With r²SCAN, we obtain for TiO2 (P21/m) a magnetic moment per formula unit of 0.00 μB. Calculations on Ba8CdTe3O18 (P21/c) with r²SCAN yield a magnetic moment per formula unit of 0.00 μB. Calculations on gallium selenide (GaSe) (P-6m2) with r2SCAN+rVV10 yield a magnetic moment per formula unit of 0.00 μB. Calculations on copper cadmium aluminum telluride (CuCdAlTe$_3$) (Cc) with r²SCAN yield a magnetic moment per formula unit of 0.00 μB. Calculations on Sr$_3$Te$_2$Br$_2$ (R-3m) with r2SCAN+rVV10 yield a magnetic moment per formula unit of 0.00 μB. Calculations on barium silver oxide (Ba$_2$Ag$_4$O$_3$) (Cmmm) with r²SCAN yield a magnetic moment per formula unit of 0.00 μB. Calculations on rubidium magnesium scandium sulfide (RbMgScS$_3$) (Cmcm) with r2SCAN+rVV10 yield a magnetic moment per formula unit of 0.00 μB. Calculations on intermetallic NbNi (Pmma) with r2SCAN+rVV10 (remark: the magnetic order is undecided) yield a magnetic moment per formula unit of 0.35 μB. Calculations on cadmium nickel manganese fluoride (CdNi$_3$Mn$_6$F$_{20}$) (P2) with r2SCAN+U (remark: the magnetic order is undecided) yield a magnetic moment per formula unit of 24.0 μB. With r2SCAN+U, we obtain for vanadium oxide (V$_9$O$_{10}$) (P-1) a magnetic moment per formula unit of 0.00 μB. Calculations on sodium zinc tin oxide (Na$_2$ZnSnO$_4$) (I-42m) with r²SCAN yield a magnetic moment per formula unit of 0.00 μB. With r2SCAN+rVV10, we obtain for antiperovskite La$_3$InN (Pm-3m) a magnetic moment per formula unit of 0.00 μB.